BEEF-vdW predicts that TiNb2V [F-43m, no. 216] has a calculated bandgap of 0.00 eV.
r²SCAN+U gives CuFeO3 [C2/m, no. 12] (remark: the magnetic order is undecided) a highest magnetic moment on any atom of 3.79 μB, a saturation magnetisation μ_0M_s of 0.00 T, an absolute spin polarisation at the Fermi level of 0.00 % and an E(lowest non-FM order) − E(FM) of -1 meV per magnetic atom.
r²SCAN and r²SCAN+rVV10 predicts that Mo2SeS3 [P-6m2] (remark: signs depend on the cell's orientation) has an electronic EO coefficient r22^el of -0.06 pm/V.
r²SCAN+rVV10 shifted to the HSE06 gap gives RbTl2AuO2 [Pnnm, no. 58] a real part of the refractive index for E ∥ a at 589 nm of 2.47, a real part of the refractive index for E ∥ b at 589 nm of 2.60 and a refractive index along the c axis at 589 nm of 2.82.
DFT (r2SCAN) predicts that HfAuAl [P-62m, no. 189] has a cell volume per atom of 18.2 Å³ per atom.
DFT (r2SCAN) predicts that a Mn2VGa(110) slab [Fm-3m, no. 225] (top layer Mn2VGa, then Mn2VGa) has a vacuum work function of 4.47 eV.
DFT (r2SCAN) predicts that SrMg2Au3 [Cmcm, no. 63] has a shortest Mg–Au distance of 2.65 Å, a first-neighbor distance r(Au–Au) of 2.74 Å and a shortest Sr–Au distance of 3.18 Å.
DFT (r2SCAN) gives NaC2O2 [P2_1/c, no. 14] an E_hull of 265 meV/atom, an E_coh of 5.47 eV per atom and a crystallographic density D_x of 2.17 g/cc.
DFT (r2SCAN) predicts that Ta2Ni [Fmmm, no. 69] has a minimum optical phonon frequency ω_min at the Γ point (imaginary modes negative) of 89.07 cm⁻¹.
DFT (r2SCAN) predicts that Pb3ZnSSe3 [Amm2] has an electron effective mass m* of 0.25 m_0.
r²SCAN+rVV10 shifted to the HSE06 gap predicts that Sr5OS4 [I4, no. 79] has a static index of refraction (electronic only) of 2.05, an optical permittivity ε_opt of 4.19, an optical constant n at 589 nm of 2.12, a birefringence Δn at long wavelengths of 0.004, a Δn at 589 nm of 0.005 and a V-number of 20.
DFT (r2SCAN) gives Pr3AsS5Cl2 [Cc, no. 9] a G-modulus of 24.3 GPa, a Young modulus of 63.7 GPa, a ν of 0.31, a crystallographic density D_x of 4.46 g/cc, an incompressibility K of 56.5 GPa and an A_U of 0.42.
DFT (r2SCAN) gives carbon [Fd-3m, no. 227] a heat capacity per unit mass at room temperature of 0.511 J/g·K.
SCAN+rVV10 predicts that TaNb2S6H3 [Cm, no. 8] has an E_f of -1.02 eV per atom.
DFT (r2SCAN) predicts that Zn2Ga4Al5 [P-1, no. 2] has a plasma frequency ω_p of 8.22 eV, a v_F,rms of 11.4 ×10⁵ m/s, a resistivity–mean free path product (ρλ) of 8.91 ×10⁻¹⁶ Ω m², a lowest free-carrier plasma energy of 7.59 eV, an ω_p,max of 8.63 eV and an electrical resistivity times electron mean free path (ρ·λ) for transport along the best axis of 8.39 ×10⁻¹⁶ Ω m².
TASK gives PdPtSi2S6 [Cm, no. 8] a median photon energy hν for optical transitions of 6.330 eV.